Simulation summary

We ran r2SCAN+rVV10 shifted to the HSE06 gap on Cs₅AcO₄ (space group No. 12) and found that its computed offset of the absorption onset above the band gap is 0.77 eV, its absorption threshold for vertical transitions at α = 10 μm⁻¹ is 3.48 eV, its direct optical absorption coefficient α at λ = 589 nm is 0.00 per μm and its ideal solar cell efficiency η (thickness L = 0.5 μm, direct absorption) is 4.0 %.
When Na2CdMoF8 (space group C2/m) is calculated with r2SCAN+U shifted to the HSE06 gap, the computed offset of the absorption onset above the band gap is 2.91 eV, the absorption threshold for vertical transitions at α = 10 μm⁻¹ is 5.77 eV, the direct optical absorption coefficient α at λ = 589 nm is 0.00 per μm and the ideal solar cell efficiency η (thickness L = 0.5 μm, direct absorption) is 0.4 %.